Compound & Space group & Functional & Cell volume [Å³] & Number of atoms in the cell \\
\hline
ZrPtNi2Si4 & Pm, #6 & PBEsol & 115.1 & 8 \\
Li6NH3 & Pm-3n, #223 & PBE & 240.2 & 20 \\